First-principles data

ditantalum silicide in I4/mcm, spin-orbit: if heavy by Ziman's formula (on r²SCAN's electron-phonon coupling, with PBEsol's spin-orbit correction) => relative increase in electron-phonon resistivity with temperature at 300 K in r²SCAN (spin-orbit correction included, if any) 0.363 % per K